DFT results

crystal, space group, method, r2SCAN first phonon gap ω_top/ω_bottom (no gap = 1), zero-point vibrational energy (ZPVE) from the r2SCAN meta-GGA [meV/atom], harmonic vibrational entropy at 298 K from r2SCAN [J/(mol K)], harmonic heat capacity CV at 298 K (r2SCAN) [J/(mol K)]
sodium hexafluorochromate(III) (Na3CrF6), "Ia-3, No. 206", "harmonic phonons (r2SCAN, with PBEsol+U's Born charges)", 1.18, 51.0, 232, 212